Q: What does DFT-r2SCAN give for zinc pyrophosphate (C2/c)?
A: The conventional cell volume is 488.0 Å³ and the number of formula units Z is 4.

Task: estimate the rev-vdW-DF2 result for Ir2TaMg (I4/mmm).
Answer: conventional cell volume (Z = 2) 123.8 Å³

Task: estimate the DFT-r2SCAN result for PdBaGe2 (R-3m).
Answer: conventional cell volume (hexagonal axes) 287.0 Å³ and number of formula units Z 3

Q: What does rigid-ion Morse (force field) give for CaAl2O4 (P21/m)?
A: The conventional cell volume (Z = 2) is 143.5 Å³.

Task: estimate the r2SCAN+U result for rhombohedral lanthanum ferrite.
Answer: conventional cell volume (hexagonal axes, 30 atoms) 364.8 Å³

Q: What does HSE12 give for Cu3AsSeS3 (R3m)?
A: The conventional cell volume (hexagonal axes, Z = 3) is 459.5 Å³.

Task: estimate the HSE12s result for Pd2PtMg (P4/mmm).
Answer: conventional cell volume (4 atoms) 60.67 Å³

Task: estimate the CHGNet 0.3.0 (machine-learned potential) result for lanthanum vanadite (Pnma).
Answer: conventional cell volume (Z = 4) 253.4 Å³

Q: What does r2SCAN+rVV10 give for TaHfSeTe3 (Pm)?
A: The conventional cell volume (Z = 1) is 165.1 Å³.

Task: estimate the PET-OMat-S (machine-learned potential) result for BaO2 (Immm).
Answer: conventional cell volume 113.9 Å³ and number of atoms in the cell 6

Q: What does DFT-HSE06 give for NiPdGe (P4/nmm)?
A: The conventional cell volume is 80.32 Å³ and the number of formula units Z is 2.

Task: estimate the DFT-PBEsol result for Ti4Mg3 (I4/mmm).
Answer: conventional cell volume (Z = 2) 261.9 Å³

Task: estimate the PET-OMAD-S (machine-learned potential) result for TlCsF3 (Fm-3m).
Answer: conventional cell volume 865.5 Å³ and number of formula units Z 8

Task: estimate the r2SCAN+rVV10 result for InPdMgSb3 (P3m1).
Answer: conventional cell volume 480.8 Å³, number of atoms in the cell 18 and volume per atom 26.71 Å³

Task: estimate the DFT-PBEsol result for Cr3Na3GeO8 (P2/m).
Answer: conventional cell volume (15 atoms) 160.1 Å³

Task: estimate the DFT-r2SCAN result for MoZn3O6 (R-3).
Answer: conventional cell volume (hexagonal axes, 60 atoms) 656.7 Å³ and volume per atom 10.94 Å³

Task: estimate the DFT-r2SCAN result for AlSiCN (P3m1).
Answer: conventional cell volume (4 atoms) 41.49 Å³ and volume per atom 10.37 Å³

Task: estimate the r2SCANh result for Sn2CaLi4Ge2Te7 (C2/m).
Answer: conventional cell volume 895.4 Å³ and number of formula units Z 2

Q: What does DFT-r2SCAN give for Si29Te (I-4)?
A: The conventional cell volume (Z = 2) is 1232 Å³.

Q: What does DFT-r2SCAN give for AmPuTh8La5 (P3m1)?
A: The conventional cell volume is 500.9 Å³ and the number of formula units Z is 1.

Task: estimate the DFT-HSE06 result for BiMgTlI6 (P312).
Answer: conventional cell volume 402.2 Å³, number of formula units Z 1 and volume per atom 44.69 Å³

Q: What does DFT (LDA) give for NbTiN2 (C2/m)?
A: The conventional cell volume is 233.5 Å³ and the number of formula units Z is 6.

Q: What does r2SCAN+rVV10 give for Cu2NpCl6 (P21/c)?
A: The conventional cell volume (18 atoms) is 430.4 Å³ and the volume per atom is 23.91 Å³.

Task: estimate the r2SCAN+D3(BJ) result for SiPH6F (R3m).
Answer: conventional cell volume (hexagonal axes) 373.1 Å³ and number of formula units Z 3

Task: estimate the PBE+U result for CrGd3BeS7 (P6_3).
Answer: conventional cell volume (Z = 2) 491.3 Å³

Task: estimate the PET-MAD-S 1.6 (machine-learned potential) result for HfSiTe4 (Cmc2_1).
Answer: conventional cell volume (Z = 4) 723.4 Å³

Q: What does PET-OMat-S (machine-learned potential) give for La3Pt4Ge2 (C2/m)?
A: The conventional cell volume (Z = 2) is 413.0 Å³.

Task: estimate the DFT-r2SCAN result for Cu5Co2 (Immm) (remark: doubtful).
Answer: conventional cell volume 159.9 Å³ and number of formula units Z 2

Task: estimate the PET-OMAD-S (machine-learned potential) result for ScAg2Cd (Fm-3m).
Answer: conventional cell volume 293.7 Å³ and number of formula units Z 4

Task: estimate the DFT-PBEsol result for SnTi3 (Pm-3m).
Answer: conventional cell volume 69.55 Å³ and number of formula units Z 1

Q: What does DFT (LDA) give for MnTe (Cmcm)?
A: The conventional cell volume is 172.2 Å³, the number of formula units Z is 4 and the volume per atom is 21.52 Å³.

Q: What does DFT-r2SCAN give for Hf3NiS6 (R3)?
A: The conventional cell volume (hexagonal axes) is 599.1 Å³ and the number of formula units Z is 3.